[r2SCAN+U+rVV10] potassium nickel trichloride (Pm-3m): unit cell volume = 110.3 Å³, number of atoms in the cell = 5, volume per atom = 22.06 Å³
[PBEsol] Ni2Cu3 (C2/m): conventional cell volume = 109.5 Å³, number of atoms in the cell = 10, volume per atom = 10.95 Å³
[r2SCAN] SnAl2Zn3Zr2 (F222): unit cell volume = 1116 Å³, number of formula units Z = 8, volume per atom = 17.43 Å³
[PET-OMat-S (machine-learned potential)] tungsten mononitride (P63mc): conventional cell volume (Z = 2) = 47.79 Å³
[HISS] LuScSe2 (R3m): unit cell volume (hexagonal axes) = 254.9 Å³, number of atoms in the cell = 12
[r2SCAN] Al3RbP6O20 (C2221): unit cell volume = 1532 Å³, number of atoms in the cell = 120, volume per atom = 12.77 Å³
[r2SCAN+D3(BJ)] Ga2SeS (R3m): unit cell volume (hexagonal axes) = 275.3 Å³, number of formula units Z = 3, volume per atom = 22.94 Å³
[r2SCAN] ZrMgNa2Se4 (P2/m): unit-cell volume = 184.5 Å³, number of formula units Z = 1
[r2SCAN+U] V2Mn5Pb3O16 (P-3m1): unit cell volume = 324.0 Å³, number of formula units Z = 1
[r2SCAN] Zn4Mg4CaP6 (P-3m1): volume of the unit cell = 276.9 Å³, number of atoms in the cell = 15
[r2SCAN] Sr5Ta4O15 (P-3c1): unit-cell volume (48 atoms) = 639.8 Å³
[PET-OMAD-S (machine-learned potential)] orthorhombic CaCl2 (Pnnm): unit cell volume = 166.2 Å³, number of formula units Z = 2
[PBE] ZnCdF4 (I41/a): volume of the unit cell = 316.5 Å³, number of formula units Z = 4
[PBEsol] SnGe3 (P-4m2): cell volume V (4 atoms) = 102.6 Å³
[r2SCAN+rVV10] VMoO4F2 (P21/m): volume of the conventional unit cell = 191.2 Å³, number of atoms in the cell = 16
[rVV10] Tl4SrBaO4 (P2/m): unit cell volume = 222.5 Å³, number of atoms in the cell = 10
[PBEsol] Au2K2SeS5 (C2): unit cell volume (20 atoms) = 506.4 Å³
[MS-PBEl] AuYO2 (P63/mmc): unit cell volume = 134.2 Å³, number of formula units Z = 2
[r2SCAN] Ca2C3H3Br4 (P-3): unit cell volume = 504.2 Å³, number of atoms in the cell = 24
[HSE06] CuKF6 (R-3) (remark: doubtful: two programs disagree under PBEsol): unit cell volume (hexagonal axes) = 355.5 Å³, number of formula units Z = 3
[PBE] Ru3WO8 (P2/m): conventional cell volume = 131.4 Å³, number of formula units Z = 1
[r2SCAN] CuAc2RbTeSe3 (R3m): volume of the conventional unit cell (hexagonal axes) = 802.3 Å³, number of formula units Z = 3
[r2SCAN+rVV10] Cr2S2IBr (Pmm2): volume of the conventional unit cell = 143.5 Å³, number of formula units Z = 1
[r2SCAN+U] FeGd3O6 (Cmc21): volume of the unit cell = 556.4 Å³, number of formula units Z = 4
[PBEsol] PdGe4 (P3121): cell volume V (Z = 3) = 267.7 Å³
[r2SCAN+rVV10] KTlCuBr6 (P1): volume of the conventional unit cell = 287.9 Å³, number of atoms in the cell = 9
[PBEsol] Ta4ZrAs (P4/nmm): volume of the unit cell = 220.3 Å³, number of formula units Z = 2
[MACE-MPA-0 (machine-learned potential)] GaInAs2 (Aem2): volume of the unit cell = 853.9 Å³, number of formula units Z = 8
[MS-PBEl] potassium azide (R-3m): unit cell volume (hexagonal axes, 12 atoms) = 266.8 Å³
[TM] YScAl2N4 (P4mm): cell volume = 88.24 Å³, number of formula units Z = 1
[r2SCAN] Hf2CoCuGe2 (P21/m): unit-cell volume = 184.8 Å³, number of formula units Z = 2
[PET-MAD-S 1.6 (machine-learned potential)] GePbCSn (Pmm2) (remark: doubtful: it relaxed to a cell whose proportions differ from the given one's by over 8%): cell volume (4 atoms) = 93.48 Å³